- ScHf3C2Te2 [P3m1]: MACE-MPA-0 (machine-learned potential) shear modulus (Hill average) 84.36 GPa, Young's modulus (Hill average) 212.0 GPa, elastic constant C11 245.3 GPa, elastic constant C12 85.04 GPa, elastic constant C13 98.54 GPa, elastic constant C33 252.4 GPa
- Ca3PdCu [P21/m]: PET-OMAD-S (machine-learned potential) shear modulus (Hill average) 16.41 GPa, Young's modulus (Hill average) 42.96 GPa, Poisson's ratio (Hill average) 0.309, longitudinal speed of sound in a polycrystal 3.926 km/s, transverse speed of sound in a polycrystal 2.063 km/s, elastic Debye temperature 234.9 K
- BaSiP2O8 [C2/m]: MACE-MPA-0 (machine-learned potential) shear modulus (Hill average) 54.26 GPa, Young's modulus (Hill average) 132.8 GPa, Poisson's ratio (Hill average) 0.224, longitudinal speed of sound in a polycrystal 6.356 km/s, transverse speed of sound in a polycrystal 3.792 km/s, elastic Debye temperature 531.0 K
- Co4PdFe [Cm]: MACE-MPA-0 (machine-learned potential) shear modulus (Hill average) 72.39 GPa, Young's modulus (Hill average) 190.5 GPa, Poisson's ratio (Hill average) 0.316, longitudinal speed of sound in a polycrystal 5.415 km/s, transverse speed of sound in a polycrystal 2.812 km/s, elastic Debye temperature 408.9 K
- Pd4AgAuSn2 [P4/mmm], superlattice with a 1 + 1 repeat: PET-MAD-S 1.6 (machine-learned potential) shear modulus (Hill average) 19.04 GPa, Young's modulus (Hill average) 54.32 GPa, Poisson's ratio (Hill average) 0.427, longitudinal speed of sound in a polycrystal 3.550 km/s, transverse speed of sound in a polycrystal 1.270 km/s, elastic Debye temperature 167.0 K
- SrPb2Sb2 [R-3m]: MACE-MPA-0 (machine-learned potential) shear modulus (Hill average) 8.18 GPa, Young's modulus (Hill average) 21.08 GPa, elastic constant C11 50.63 GPa, elastic constant C12 18.77 GPa, elastic constant C13 14.52 GPa, elastic constant C33 10.97 GPa
- Ba2IrPtIn4 [Amm2]: PET-OMat-S (machine-learned potential) shear modulus (Hill average) 18.79 GPa, Young's modulus (Hill average) 49.69 GPa, Poisson's ratio (Hill average) 0.322, longitudinal speed of sound in a polycrystal 2.912 km/s, transverse speed of sound in a polycrystal 1.491 km/s, elastic Debye temperature 164.7 K
- Ta4CoCu3Al4 [Amm2]: MACE-MPA-0 (machine-learned potential) shear modulus (Hill average) 89.65 GPa, Young's modulus (Hill average) 231.7 GPa, Poisson's ratio (Hill average) 0.292, longitudinal speed of sound in a polycrystal 5.424 km/s, transverse speed of sound in a polycrystal 2.938 km/s, elastic Debye temperature 401.1 K